Simulation summary

At the r2SCAN+rVV10 level, alpha-BiBr (remark: without LO-TO splitting) shows a highest-frequency Γ mode without LO–TO splitting of 149 cm^-1. According to GGA-PBEsol, the (10-11) Na3Bi surface [P-3c1, trigonal] (10.3 Å film) has a γ_surf of 0.4 J/m2. At the HSE level, the (11-20) surface of RuCoNi2 [R-3m] (5.1 Å film) shows a total magnetic moment per atom of 1.3 μ_B/atom. According to PBE0, Ba3Er2P4S16 [Pbcn, orthorhombic] (on the r2SCAN structure) (remark: 4f levels left out) has a calculated lowest direct bandgap of 4.16 eV. At the r²SCAN level, MgZnRhO4 [Imma, orthorhombic] (remark: has imaginary modes) shows a most imaginary phonon frequency of -312 cm^-1. At the r²SCAN level, K(HF)(H2PO4) [P21/c, monoclinic] shows a P a-axis RMS displacement at 298 K of 0.130 Å, an rms displacement of P along the b axis at 298 K of 0.118 Å, an rms displacement of P along c at 298 K of 0.121 Å, an O a-axis RMS displacement at 298 K of 0.155 Å, an rms displacement of O along the b axis at 298 K of 0.144 Å and an rms displacement of O along c at 298 K of 0.148 Å. At the HSE level, CoTc2O8 [P-3m1, trigonal] shows a calculated bandgap energy of 3.2 eV. At the PBEsol+DMFT level, RuN3O3Cl [P63mc, hexagonal] shows a largest lasting magnetic moment of any d shell in the paramagnetic regime of 0.000 μ_B and a max. instantaneous d moment of 1.610 μ_B.